Calculated properties

According to r²SCAN, Ni5Be2Al [P4/mmm] has a cell volume of 78.56 Å³, a number of formula units Z of 1 and a volume per atom of 9.820 Å³.
At the r²SCAN level, Cu2CdSiTe2Se2 [C2] shows a unit cell volume of 401.0 Å³, a number of formula units Z of 2 and a volume per atom of 25.06 Å³.
According to PBEsol, BaMgZrTiO6 [F-43m] has a unit cell volume of 516.3 Å³, a number of atoms in the cell of 40 and a volume per atom of 12.91 Å³.
According to HSE06, La6Cu3Ni [Amm2] has a conventional cell volume (20 atoms) of 546.8 Å³.
According to revPBE, Cd2Mg3Se2Te3 [Cm] has a unit cell volume (20 atoms) of 661.7 Å³.
According to rSCAN, diamond cubic Si [Fd-3m] has a unit-cell volume (8 atoms) of 161.1 Å³ and a volume per atom of 20.14 Å³.
According to r²SCAN, AgGaGeSe4 [I-4] has a volume of the conventional unit cell of 364.8 Å³, a number of atoms in the cell of 14 and a volume per atom of 26.06 Å³.
At the PBEsol level, RbLiTa2O6 [R3m] shows a unit cell volume (hexagonal axes) of 382.6 Å³, a number of atoms in the cell of 30 and a volume per atom of 12.75 Å³.
At the PBEsol level, Mg3Y3PtAuAl [P-6] shows a unit-cell volume of 198.5 Å³, a number of formula units Z of 1 and a volume per atom of 22.05 Å³.
At the r²SCAN+rVV10 level, Cs3SbO4 [Pnma] shows a volume of the unit cell (Z = 4) of 793.3 Å³.
At the r²SCAN+rVV10 level, SrGe2Br5Cl [Cm] shows a cell volume V of 560.3 Å³, a number of formula units Z of 2 and a volume per atom of 31.13 Å³.
At the r²SCAN level, Al2Te3 [Cc] shows a unit-cell volume of 654.6 Å³, a number of formula units Z of 4 and a volume per atom of 32.73 Å³.